DFT results

Compound	Space group	System	Functional	ω_log (r2SCAN, with any SOC correction) [meV]	Intrinsic London penetration depth from r²SCAN, with any correction for spin-orbit coupling [nm]	ξ0 (clean limit, r2SCAN + any SOC correction) [nm]	r2SCAN Fermi-surface spread of the superconducting gap Δk, including any spin-orbit correction [%]	Product λ⟨ω²⟩ of EPC constant and mean square phonon frequency in r2SCAN, with any SOC correction [meV²]	Pair-breaking current density in the absence of defects [MA/cm²]
BaGe3Ru	I4mm	spin-orbit: if heavy	r2SCAN	11.9	73	138	58	136	14